Computed values

Formula; Symmetry; Functional; Result
Pd₇Zn; Fm3̄m; r²SCAN; "absorption of a small sphere in water (400 to 700 nm) 18 μm²/μm³; absorption of a small sphere in water (700 to 1350 nm) 3.1 μm²/μm³"
half-Heusler TbPdBi; -; r²SCAN+rVV10; distance to the next valence band 0.00 eV